| compound | space group | system | method | remark | result | expt. |
|---|---|---|---|---|---|---|
| Ti5Si4 | Pnma | T/K = 300 | r2SCAN meta-GGA | metallic, and in good metals electrons carry most of the heat; the lattice part leaves out scattering by electrons, so may be too high | lattice thermal conductivity κ_L in the a direction 11 W/(m·K); lattice contribution to the b-axis thermal conductivity 7.8 W/(m·K); lattice thermal conductivity along [001] 10 W/(m·K) | - |
| Cs2Mo3O9(SeO3) | P6_3 | T/K = 300 | r2SCAN meta-GGA | - | lattice thermal conductivity κ_L in the a direction 1.3 W/(m·K); lattice contribution to the b-axis thermal conductivity 1.3 W/(m·K); lattice thermal conductivity along [001] 0.56 W/(m·K) | - |
| BaSrHfZrO6 | P2_1 | T/K = 300 | r2SCAN meta-GGA | - | lattice thermal conductivity κ_L in the a direction 2.1 W/(m·K); lattice contribution to the b-axis thermal conductivity 2.2 W/(m·K); lattice thermal conductivity along [001] 1.6 W/(m·K) | - |
| Bi2In4S9 | P-3c1 | T/K = 300 | r2SCAN meta-GGA | - | lattice thermal conductivity κ_L in the a direction 1.5 W/(m·K); lattice contribution to the b-axis thermal conductivity 1.5 W/(m·K); lattice thermal conductivity along [001] 2.0 W/(m·K) | - |
| orthorhombic GeS | Pnma | at 600 K | r2SCAN+rVV10 | - | lattice thermal conductivity κ_L in the a direction 0.97 W/(m·K); lattice contribution to the b-axis thermal conductivity 5.2 W/(m·K); lattice thermal conductivity along [001] 2.0 W/(m·K) | - |
| ilmenite CdSnO3 | R-3 | at 600 K | r2SCAN meta-GGA | - | lattice component of thermal conductivity (κ_l) 3.9 W/(m·K); κ_L (isotopically pure) 4.0 W/(m·K); lattice thermal conductivity at a crystallite size of 100 nm 2.8 W/(m·K); phononic thermal diffusivity 1.3 mm²/s; ρc_v 2.99 MJ/(m³ K); heat-capacity-weighted anharmonic phonon linewidth as a percentage of frequency 3.8 | - |
| SrCr2SnO6 | R3 | T/K = 600 | r2SCAN+U | - | lattice component of thermal conductivity (κ_l) 4.9 W/(m·K); κ_L (isotopically pure) 4.9 W/(m·K); lattice thermal conductivity at a crystallite size of 100 nm 3.2 W/(m·K); phononic thermal diffusivity 1.5 mm²/s; ρc_v 3.34 MJ/(m³ K); heat-capacity-weighted anharmonic phonon linewidth as a percentage of frequency 2.9 | - |
| alpha-AlF3 | R-3c | T/K = 300 | r2SCAN meta-GGA | - | lattice component of thermal conductivity (κ_l) 21 W/(m·K); κ_L (isotopically pure) 21 W/(m·K); lattice thermal conductivity at a crystallite size of 100 nm 16 W/(m·K); phononic thermal diffusivity 7.2 mm²/s; ρc_v 2.86 MJ/(m³ K); heat-capacity-weighted anharmonic phonon linewidth as a percentage of frequency 1.0 | AlF3 (phase not stated): thermal conductivity = 0.31 W/(m K) (cross-plane, 0.194-0.544 um film on sapphire) |